Calculated properties

PET-MAD-S 1.6 (machine-learned potential) gives Au2CuAg2Sn (R3m) a C11 of 113.4 GPa, a C12 of 90.80 GPa, a C13 of 71.91 GPa, a C33 of 78.34 GPa and a C44 of -1.31 GPa.